With HSE06, we obtain for YPSe2S2 in No. 2 a calculated monolayer bandgap E_g of 2.71 eV.
Calculations on Fe(OH)Cl in No. 14 with HSE06 yield a calculated monolayer bandgap E_g of 3.96 eV.